Co2NiCu (#11) / HSE06 (remark: doubtful) / volume of the unit cell (Z = 2) 94.83 Å³
Pb3SnO (#221) / MACE-MPA-0 (machine-learned potential) / volume of the unit cell 130.4 Å³ / number of atoms in the cell 5